DFT results

## rhombohedral Mo5Te7Se3 (space group R3m)
r2SCAN+rVV10 results
total spin moment per formula unit: 0.00 μB

## cubic Th3Co3Sn4 (space group I-43d)
r²SCAN results
remark: the magnetic order is undecided
total spin moment per formula unit: 0.00 μB

## Hf2VS6 (space group P-3m1)
GGA-PBE results
remark: another spin order may be lower
total spin moment per formula unit: 1.02 μB

## cubic TiNiSb (space group F-43m)
BEEF-vdW results
total spin moment per formula unit: 0.00 μB

## tetragonal Co4Al3Si (space group P4/mmm)
PBEsol+SOC results
total spin moment per formula unit: 1.10 μB

## orthorhombic KFeO2 (space group Pbca)
r2SCAN+U results
total spin moment per formula unit: 0.00 μB

## rock-salt LaO (space group Fm-3m)
r2SCAN+rVV10 results
total spin moment per formula unit: 0.00 μB

## ZnNiMn2O6 (space group R3)
GGA-PBE results
total spin moment per formula unit: 4.0 μB

## rhombohedral Ru4SbTe7 (space group R3)
vdW-DF-cx results
total spin moment per formula unit: 0.00 μB

## AgTiF5 (space group Imma)
r²SCAN results
total spin moment per formula unit: 0.00 μB

## cubic Cs2BiCuBr6 (space group Fm-3m)
r2SCAN+rVV10 results
total spin moment per formula unit: 0.00 μB

## orthorhombic ReGe2 (space group Pnma)
r²SCAN results
total spin moment per formula unit: 0.00 μB

## trigonal CuSn3S8 (space group P-3m1)
GGA-PBEsol results
remark: the magnetic order is undecided
total spin moment per formula unit: 0.91 μB

## L10 CoPd
GGA-PBEsol results
total spin moment per formula unit: 2.23 μB

## orthorhombic TeSe2 (space group Ama2)
r2SCAN+rVV10 results
total spin moment per formula unit: 0.00 μB

## orthorhombic VOs3B4 (space group Cmcm)
GGA-PBE results
remark: another spin order may be lower
total spin moment per formula unit: 1.34 μB